crystal  symmetry  method  result
Cu1 Ta1  Pm-3m, cubic  SG4  conventional cell volume 29.40 Å³; number of formula units Z 1
In1 Mg5  Amm2, orthorhombic  BLYP  conventional cell volume (Z = 2) 286.4 Å³; volume per atom 23.87 Å³
Cd3 Hg1 O14 Ta4  R-3m, rhombohedral  DFT-HSE06  conventional cell volume (hexagonal axes) 846.8 Å³; number of formula units Z 3; volume per atom 12.83 Å³
Al1 Lu1  Pm-3m, cubic  PET-OMat-S (machine-learned potential)  conventional cell volume 43.57 Å³; number of formula units Z 1
fcc palladium  -  DFT-r2SCAN  conventional cell volume (4 atoms) 59.96 Å³
S1 Te1 Zn2  R3m, rhombohedral  AM05  conventional cell volume (hexagonal axes) 282.9 Å³; number of formula units Z 3; volume per atom 23.58 Å³
Al3 Hf2 Pd1  P63/mmc, hexagonal  DFT-r2SCAN  conventional cell volume 202.6 Å³; number of atoms in the cell 12
In1 Se1 Te1 Y1  R3m, rhombohedral  DFT-PBEsol  conventional cell volume (hexagonal axes, 12 atoms) 355.1 Å³
Ga3B2NP4  R3m  DFT-PBEsol  conventional cell volume (hexagonal axes) 442.1 Å³; number of atoms in the cell 30
Gd3CuO6  R-3  r2SCAN+U  conventional cell volume (hexagonal axes) 836.4 Å³; number of formula units Z 6
Mg2 Pt1 Si1  P63/mmc, hexagonal  DFT-r2SCAN  conventional cell volume (8 atoms) 134.8 Å³
Te4 Ti1 Zr1  P2/m, monoclinic  r2SCAN+rVV10  conventional cell volume 174.7 Å³; number of atoms in the cell 6